First-principles data

[DFT (PBEsol)] NaBaP (sodium barium phosphide) in P-62m: unit cell volume = 247.4 Å³, number of formula units Z = 3, volume per atom = 27.49 Å³
[PET-OMat-S (machine-learned potential)] intermetallic Re3CuZn4 in Im-3m: unit cell volume (16 atoms) = 224.2 Å³
[DFT (PBEsol)] SrNiS2O in Cmcm: unit cell volume = 330.9 Å³, number of formula units Z = 4
[r2SCAN meta-GGA] ScGaAl2N4 (scandium gallium aluminum nitride) in Pm: unit cell volume = 92.83 Å³, number of formula units Z = 1
[DFT (PBEsol)] LiBa2O6Br in Fm-3m: unit cell volume = 513.5 Å³, number of atoms in the cell = 40
[PBE+U] NaCoVO4 in Cmcm: unit cell volume = 346.9 Å³, number of atoms in the cell = 28
[DFT (PBE)] BaCaGd2O5 (barium calcium gadolinium oxide) in Cmcm: unit cell volume (Z = 4) = 584.6 Å³
[PET-OMat-S (machine-learned potential)] lonsdaleite Si: unit cell volume (4 atoms) = 81.68 Å³
[r2SCAN meta-GGA] RbSr2BiO5 (rubidium strontium bismuth oxide) in Immm: unit cell volume (Z = 2) = 310.7 Å³
[HSE06 hybrid DFT] Sc4GeSe2P in P2/m: unit cell volume = 160.7 Å³, number of formula units Z = 1, volume per atom = 20.09 Å³
[r2SCAN meta-GGA] intermetallic YScRu in I4mm: unit cell volume = 134.9 Å³, number of formula units Z = 2
[r2SCAN meta-GGA] intermetallic Ru2Pt7 in P-31m: unit cell volume (9 atoms) = 134.0 Å³, volume per atom = 14.89 Å³
[r2SCAN meta-GGA] Rb3ZnP2H in Cm: unit cell volume (Z = 2) = 463.8 Å³
[DFT-LDA] intermetallic Ni5Al3 in Cmmm: unit cell volume (16 atoms) = 175.4 Å³
[SevenNet-0 (machine-learned potential)] CdAgCl3 in P-31m: unit cell volume (10 atoms) = 269.8 Å³, volume per atom = 26.98 Å³
[r2SCAN meta-GGA] ScCo2C2 (scandium cobalt carbide) in P-3m1: unit cell volume = 50.20 Å³, number of atoms in the cell = 5